DFT results

compound	space group	method	remark	result	lab value
perovskite YRuO3	-	hybrid DFT (HSE06)	-	high-frequency relative permittivity 6.46; refraction index 2.54; linear birefringence 0.059; reflectance R (hν < Eg) 0.190; clamped-ion polarisability 8.81 Å³ per formula unit	-
Co3O4	Fd-3m	hybrid DFT (HSE06)	-	high-frequency relative permittivity 5.86; refraction index 2.42; linear birefringence 0.000; reflectance R (hν < Eg) 0.172; clamped-ion polarisability 9.75 Å³ per formula unit	-
Ba4O3 (barium oxide)	P-43m, no. 215	hybrid DFT (HSE06)	-	high-frequency relative permittivity 13.9; refraction index 3.72; linear birefringence 0.000; reflectance R (hν < Eg) 0.332; clamped-ion polarisability 42.4 Å³ per formula unit	-
SrGeF6	R-3, no. 148	DFT (r2SCAN)	-	high-frequency relative permittivity 1.99; ionic contribution to the dielectric constant 3.31; refraction index 1.41; linear birefringence 0.008; reflectance R (hν < Eg) 0.029; clamped-ion polarisability 7.10 Å³ per formula unit	-
Cs2TiO3 (cesium titanium oxide)	Cmcm, no. 63	hybrid DFT (HSE06)	-	high-frequency relative permittivity 3.34; lowest Γ-point optical vibrational wavenumber 44 cm^-1; highest zone-centre phonon wavenumber with the longitudinal-optical (LO) correction 824 cm^-1	-
cubic KCdF3	Pm-3m	DFT (r2SCAN)	has imaginary modes	high-frequency relative permittivity 2.20; refraction index 1.48; linear birefringence 0.000; reflectance R (hν < Eg) 0.038; clamped-ion polarisability 5.75 Å³ per formula unit; maximum polar-mode LO frequency ωLO 501 cm^-1	KCdF3 (Pnma): refractive index = 1.46 (at 589 nm)
CuCrF5 (copper chromium fluoride)	C2/c, no. 15	hybrid DFT (HSE06)	-	high-frequency relative permittivity 2.48; refraction index 1.57; linear birefringence 0.044; reflectance R (hν < Eg) 0.050; clamped-ion polarisability 6.67 Å³ per formula unit	-
Ca3V2O8	R-3m	DFT (r2SCAN)	has imaginary modes	high-frequency relative permittivity 3.75; refraction index 1.94; linear birefringence 0.010; reflectance R (hν < Eg) 0.102; clamped-ion polarisability 18.9 Å³ per formula unit; maximum polar-mode LO frequency ωLO 1012 cm^-1	Ca3V2O8 (R3c): refractive index = 1.89 (single crystal, about 2% Nd)
Ba2ZnSe2F2	P-4m2, no. 115	hybrid DFT (HSE06)	-	high-frequency relative permittivity 4.44; refraction index 2.11; linear birefringence 0.222; reflectance R (hν < Eg) 0.127; clamped-ion polarisability 20.9 Å³ per formula unit	-
CuAlAs4 (copper aluminum arsenide)	Pc, no. 7	hybrid DFT (HSE06)	-	high-frequency relative permittivity 10.76; lowest Γ-point optical vibrational wavenumber 60 cm^-1; highest zone-centre phonon wavenumber with the longitudinal-optical (LO) correction 369 cm^-1	-
Cd4ZnTe5 (cadmium zinc telluride)	R3m, no. 160	r2SCAN and r2SCAN+rVV10	-	high-frequency relative permittivity 7.61; ionic contribution to the dielectric constant 3.00; refraction index 2.76; linear birefringence 0.008; reflectance R (hν < Eg) 0.219; clamped-ion polarisability 54.7 Å³ per formula unit	-
Y2CoTiO6 (yttrium cobalt titanium oxide)	P21/c, no. 14	r2SCAN+U and HSE06	-	high-frequency relative permittivity 4.63; ionic contribution to the dielectric constant 19.0; refraction index 2.15; linear birefringence 0.059; reflectance R (hν < Eg) 0.133; clamped-ion polarisability 14.9 Å³ per formula unit	-